Simulation summary

hybrid DFT (HSE06) gives amorphous Si73Y27 oxynitride with 25% N (remark: a learned potential made the glass) a theoretical band gap (tail states included) of 4.553 eV. hybrid DFT (HSE06) gives melt-quenched amorphous SiLaON (31.1 at.% Si, 5.1 at.% La, 51.7 at.% O and 12.1 at.% N) (remark: a learned potential made the glass) a theoretical band gap (tail states included) of 4.884 eV.